Y2FeNpO8 (space group Cmmm) was studied in r2SCAN+U, where its volume of the unit cell (24 atoms) equals 328.3 Å³.
Within r2SCAN, Sc4FeRu3 (space group Im-3m) is found to have a unit cell volume (16 atoms) of 263.5 Å³ and a volume per atom of 16.47 Å³.
Ba3Ti2O6Br (space group P4/nmm) was studied in r2SCAN+rVV10, where its unit cell volume (24 atoms) equals 389.5 Å³.
Within OFR2, Zr4AuCu (space group I422) is found to have a volume of the conventional unit cell (Z = 2) of 236.7 Å³.
ScRu2GeSi (space group I4mm) was studied in PBEsol, where its cell volume equals 160.1 Å³ and its number of atoms in the cell equals 10.
Within r2SCAN, BaPd2P2 (space group I4/mmm) is found to have a volume of the conventional unit cell of 210.5 Å³, a number of formula units Z of 2 and a volume per atom of 21.05 Å³.
Rh3S8 (space group R-3) was studied in r2SCAN, where its volume of the unit cell (hexagonal axes) equals 551.4 Å³ and its number of atoms in the cell equals 33.
Rb9NaCu2O6 (space group C2/m) was studied in r2SCAN, where its unit-cell volume equals 858.2 Å³ and its number of formula units Z equals 2.
Within PBEsol, In6P3As2Sb (space group Pmm2) is found to have a unit-cell volume (Z = 1) of 332.9 Å³.
Within PET-OMAD-S (machine-learned potential), LaCd4 (space group I4/mmm) is found to have a cell volume V of 249.0 Å³ and a number of atoms in the cell of 10.
B20 CrSi was studied in PBE+D3, where its volume of the conventional unit cell equals 93.68 Å³ and its number of formula units Z equals 4.
Within PBE0, MnZr8Si7O32 (space group C2) is found to have a cell volume V (Z = 2) of 945.6 Å³.
Within MACE-MPA-0 (machine-learned potential), SnSi2O6 (space group C2) is found to have a unit cell volume (Z = 2) of 268.1 Å³ and a volume per atom of 14.90 Å³.
Within SCAN, rock-salt NbC (space group Fm-3m) is found to have a cell volume V (Z = 4) of 89.20 Å³ and a volume per atom of 11.15 Å³.
Within PET-OMat-S (machine-learned potential), In4PAs3 (space group Amm2) is found to have a unit cell volume of 461.4 Å³ and a number of formula units Z of 2.
Within MACE-MPA-0 (machine-learned potential), Ti4Ru2NiPtBi4 (space group I-4) is found to have a volume of the unit cell (Z = 2) of 488.6 Å³.
Li12Zn3Al3Sn2 (space group R3m) was studied in r2SCAN, where its unit-cell volume (hexagonal axes, 60 atoms) equals 954.6 Å³ and its volume per atom equals 15.91 Å³.
WS3 (space group P6/mmm) was studied in GFN1-xTB (tight binding), where its unit-cell volume equals 331.6 Å³ and its number of atoms in the cell equals 12.
Ba3TiNb32O56 (space group Pm) was studied in r2SCAN, where its volume of the conventional unit cell equals 1155 Å³ and its number of formula units Z equals 1.
Ca2PbO4 (space group Pbam) was studied in r2SCAN, where its unit cell volume equals 193.2 Å³ and its number of atoms in the cell equals 14.
Within r2SCAN+rVV10, NbV3Ni2 (space group Fmm2) is found to have a unit cell volume (24 atoms) of 317.9 Å³.
Within r2SCAN, TaW3N6 (space group Pmn21) is found to have a unit-cell volume (Z = 2) of 210.6 Å³.
TaPt4Al5 (space group P4/mmm) was studied in PBEsol, where its unit cell volume (10 atoms) equals 147.2 Å³.
KLaHf2O6 (space group Fm-3m) was studied in MACE-MPA-0 (machine-learned potential), where its unit-cell volume equals 560.7 Å³ and its number of atoms in the cell equals 40.